{"compound": "stannite CuInMn₂Se₄", "method": "GGA-PBEsol", "lowest optical phonon at the zone centre (negative if imaginary) [cm⁻¹]": 54.43}
{"compound": "BaLa₂O₄", "space_group": "Fd-3m", "method": "r²SCAN", "lowest optical phonon at the zone centre (negative if imaginary) [cm⁻¹]": 68.79, "mean lattice thermal conductivity at 300 K [W/(m K)]": 7.190, "mean lattice thermal conductivity at 300 K with a single isotope of each element [W/(m K)]": 7.200}